Computed values

formula, space group, case, method, remark, result
orthorhombic Co2UN2, "Pmmn, #59", -, DFT-r2SCAN, the magnetic order is undecided, net moment 0.6 μB per atom
triclinic AuRu(PO4)2, "P-1, #2", -, DFT-r2SCAN, -, elastic constant (C44) 35.5 GPa; elastic constant (C55) 53.4 GPa; elastic constant (C66) 40.6 GPa; elastic constant (C14) -10.5 GPa; elastic constant (C15) -33.9 GPa; elastic constant (C16) 0.6 GPa
orthorhombic Ti2MoGe2Si4, "C222, #21", +1.5% biaxial (100) strain at constant perpendicular cell length, DFT-r2SCAN, -, mean distance to the nearest neighbour 2.581 Å; shortest distance from Ge to its first shell of neighbours 2.618 Å; longest distance from Ge to its first shell of neighbours 2.801 Å
TiPdNiGa, F-43m, -, DFT (LDA), -, lowest optical phonon at the zone centre (negative if imaginary) 89.24 cm⁻¹
orthorhombic Ni8Ge2B3, "Pmmn, #59", -, DFT-PBEsol, -, resistivity at 300 K (a) 20 μΩ cm; resistivity at 300 K (b) 24 μΩ cm; resistivity at 300 K (c) 22 μΩ cm
rhombohedral LaAu3Al7, "R-3c, #167", -, DFT-r2SCAN, -, field gradient Vzz (La) 3.40 ×10²¹ V/m²; field gradient's asymmetry (La) 0.00; quadrupole coupling size (La) 17.0 MHz; highest NQR line (La) 3.63 MHz
orthorhombic La5GaBi2, "Pbam, #55", -, r2SCAN+rVV10, -, states at the Fermi level per eV per atom of its element (La 5d) 1.06; states at the Fermi level per eV per atom of its element (La 4f) 0.083; states at the Fermi level per eV per atom of its element (Ga 4s) 0.030; states at the Fermi level per eV per atom of its element (Ga 4p) 0.27; states at the Fermi level per eV per atom of its element (Bi 6s) 0.006; states at the Fermi level per eV per atom of its element (Bi 6p) 0.083
orthorhombic SrAuAl4, "Cmcm, #63", -, DFT-r2SCAN, -, bulk modulus 72 GPa
Mn3RhTe8, R-3m, -, r2SCAN+rVV10, "metallic, and in good metals electrons carry most of the heat", bulk over shear modulus 2.67; longitudinal sound speed 2.69 km/s; transverse sound speed 1.34 km/s; mean sound speed 1.51 km/s; Debye temperature 150 K; minimum lattice thermal conductivity 0.34 W/(m K)
tetragonal Ba2CuZn3Sn4, "P-4m2, #115", -, DFT-r2SCAN, -, energy of formation -0.4 eV per atom
trigonal BiGeTe3, "P-31m, #162", point defect I_Te, r2SCAN+rVV10 with HSE06 band edges, -, zero phonon line (electron capture at charge 0) 0.39 eV; relaxation energy (electron capture at charge 0) 0.52 eV; mean phonon energy (electron capture at charge 0) 9 meV; lower bound on the Huang Rhys factor (electron capture at charge 0) 56.4; classical barrier to nonradiative capture (electron capture at charge 0) 0.01 eV
La2CuAgAs2O2, P-4m2, -, DFT-r2SCAN, -, states at the Fermi level per eV per atom of its element (O 2p) 0.057
orthorhombic RuPt, "Pmmn, #59", -, DFT-r2SCAN, -, reflectance (450 nm) 77 %; reflectance (550 nm) 78 %; reflectance (633 nm) 80 %; reflectance (650 nm) 80 %
monoclinic NaPbYO3, "P2_1/m, #11", -, r2SCAN+rVV10, -, energy above hull 79 meV/atom; cohesive energy 5.26 eV/atom; density 6.48 g/cm³; formation energy with spin-orbit coupling -2.370 eV/atom
LaYGa2O6, C2/c, -, "PET-MAD, harmonic, on a structure that the potential relaxed and DFT didn't", -, "lowest optical phonon at Γ (negative if imaginary) by a learned potential 51 cm⁻¹; highest phonon at Γ without the LO shift by a learned potential 733 cm⁻¹; lowest phonon among the waves that double the cell (negative if imaginary) by a learned potential 50 cm⁻¹; most imaginary phonon (negative, or 0 if there is none) by a learned potential 0 cm⁻¹; top of the phonon spectrum by a learned potential 763 cm⁻¹; mean phonon frequency by a learned potential 331 cm⁻¹"
hexagonal Zn2Ni3O8, "P6_3mc, #186", 600 K, r2SCAN+U, -, frequency below which heat is carried in 100 nm grains (50%) 86 cm-1; frequency below which heat is carried in 100 nm grains (90%) 353 cm-1
monoclinic CuF3, "C2/m, #12", -0.8% equibiaxial strain in (001), PET-OMat-S+D3(BJ) (machine-learned potential), -, lowest optical phonon at the zone centre (negative if imaginary) 150.5 cm⁻¹
BaMgO2, Cmcm, Cr on Mg's site, DFT-HSE06, -, transition level above valence band (+3/+2) 0.34 eV; transition level below conduction band (+3/+2) 4.34 eV; transition level above valence band (+2/+1) 2.34 eV; transition level below conduction band (+2/+1) 2.35 eV; transition level above valence band (+1/0) 3.31 eV; transition level below conduction band (+1/0) 1.37 eV
rhombohedral Mn2CrTiTe6, "R3, #146", -, r2SCAN+rVV10, -, states at the Fermi level per eV per atom of its element (Mn 3d) 0.16; states at the Fermi level per eV per atom of its element (Cr 3d) 0.22; states at the Fermi level per eV per atom of its element (Ti 3d) 0.96; states at the Fermi level per eV per atom of its element (Te 5s) 0.012; states at the Fermi level per eV per atom of its element (Te 5p) 0.30
tetragonal BeLi2Br4, "I-42m, #121", -, DFT-HSE06, -, mean electron mass 0.38 electron masses
monoclinic HfO2, "P2_1/c, #14", Si_Hf–Si_Hf, PBE0, some electrons of Si_Hf–Si_Hf(-4) may be the host's own; Si_Hf–Si_Hf(-4) may not be converged, transition level above valence band (-2/-4) 5.82 eV
tetragonal K2HgO2, "I4/mmm, #139", -, DFT-r2SCAN, -, electron Frohlich coupling 3.70; electron polaron binding 137 meV; electron polaron mass 3.1 m_e; hole Frohlich coupling 6.92; mean longitudinal polar phonon 34 meV
hexagonal Zn2W3O8, "P6_3mc, #186", -, DFT-r2SCAN, -, bulk modulus 199 GPa
tetragonal La5Ag4Sn, "P4/mmm, #123", shear strain of +3.38% between the [110] and [001] directions, DFT (LDA), -, density of states within about 0.2 eV of the Fermi level 1.082 states/eV per atom